DFT results

crystal; symmetry; case; theory; lowest zone-center optical phonon frequency (negative if imaginary) [1/cm]
tetragonal MgCdZn2S4; P-42m, #111; +1% biaxial strain in the (001) plane; PBEsol; 68.66